Simulation summary

Task: estimate the r2SCAN+rVV10 result for C₁₆H₈N₂ (P1̄).
Answer: formation energy 0.11 eV/atom